{"formula": "YCuTe₂", "sg": "P3m1, no. 156", "xc": "r²SCAN+rVV10 and r²SCAN", "elastic constant (C11) [GPa]": 101, "elastic constant (C12) [GPa]": 39.3, "elastic constant (C13) [GPa]": 35.2, "elastic constant (C33) [GPa]": 96.5, "elastic constant (C44) [GPa]": 23.4, "elastic constant (C14) [GPa]": 8.4}
{"formula": "In₃GaAl₃P₇", "sg": "R3m, no. 160", "case": "biaxial ε∥ = +2%, (0001) plane", "xc": "r²SCAN-L", "calculated smallest direct gap [eV]": 1.176}
{"formula": "Hf₃TaS₂Te₅Se", "sg": "Pm, no. 6", "xc": "LDA", "remark": "doubtful: it includes the strain energy of another functional's geometry", "energy of formation [eV per atom]": -0.9}
{"formula": "RbZn2(HPO4)(PO4)", "sg": "P-1", "case": "Cl on O's site, site 2i at 0.46 0.73 0.98", "xc": "r²SCAN with HSE06 band edges", "transition level above valence band (+1/-1) [eV]": 3.65, "transition level below conduction band (+1/-1) [eV]": 2.31}
{"formula": "Ga2AlAs3", "sg": "C2", "xc": "HSEsol", "energy of formation [eV per atom]": -0.5}
{"formula": "K₂NaRhH₆", "sg": "P3̄m1, no. 164", "xc": "PBEsol", "shear modulus (Hill average) [GPa]": 9.74, "Young's modulus (Hill average) [GPa]": 23.83, "elastic constant C11 [GPa]": 32.13, "elastic constant C12 [GPa]": 8.73, "elastic constant C13 [GPa]": -0.43, "elastic constant C33 [GPa]": 49.55}
{"formula": "TlGaAl2Cl8", "sg": "P-3m1", "xc": "r²SCAN+rVV10", "energy of formation [eV per atom]": -1.6}
{"formula": "ordered WTe₁.₅Se₀.₅", "sg": "Pm, no. 6", "case": "300 K", "xc": "r²SCAN+rVV10", "cubic forces at classical thermal displacements percent of harmonic": 14, "four phonon percent of heat carrying phonons scattering": 2, "tunnelling percent of conductivity": 1}
{"formula": "BiNiSe", "sg": "P2₁3, no. 198", "xc": "Meep, on r²SCAN+rVV10", "wire-grid extinction ratio at 193 nm [dB]": 19.4, "wire-grid transmittance at 193 nm [%]": 29}
{"formula": "TiClI₃", "sg": "P6₃mc, no. 186", "case": "at a pressure of 1.5 GPa", "xc": "r²SCANh", "calculated smallest direct gap [eV]": 2.558}
{"formula": "La₂N₂S", "sg": "C2/m, no. 12", "xc": "r2SCAN", "energy of formation [eV per atom]": -1.8}
{"formula": "hexagonal Sr(0001)/hexagonal Ti₅Si₃(0001) interface", "xc": "r²SCAN+rVV10", "work of separation [J/m²]": 1.99, "shortest distance across [Å]": 3.24, "contact potential [eV]": -1.62}
{"formula": "zinc-blende CdSe", "sg": "F-43m", "xc": "DD-r²SCANH with spin-orbit coupling", "calculated band gap [eV]": 1.7, "observed": "band gap = 1.7 eV (zincblende, 300 K)"}
{"formula": "BiInTeS₂", "sg": "P2₁/m, no. 11", "case": "antisite S on the Te sublattice (STe), under the most favorable growth conditions for the defect", "xc": "r²SCAN+rVV10 with HSE06 band edges", "remark": "further charges may be stable", "formation energy with Fermi level at valence band top (charge +2) [eV]": -0.60, "formation energy with Fermi level at valence band top (charge 0) [eV]": 0.18}
{"formula": "Al2P4N3As3", "sg": "Amm2", "xc": "HSE12s+SOC", "calculated band gap [eV]": 0.0}
{"formula": "NaFeBr₄", "sg": "P4̄2c, no. 112", "xc": "r²SCAN+U+rVV10 shifted to the HSE06 gap", "refractive index at 589 nm (across c)": 1.88, "refractive index at 589 nm (along c)": 1.86}